rhombohedral MnZnAl<sub>3</sub>Sb<sub>3</sub>Te<sub>2</sub> (R3m, #160), gap: HSE06, wavelength: 248, thickness: 500 by r²SCAN+rVV10 with independent particles and HSE06's gap, where absorption reaches 1 per μm (remark: 0.51 eV above the gap) => absorption onset (α = 1 μm⁻¹) 2.10 eV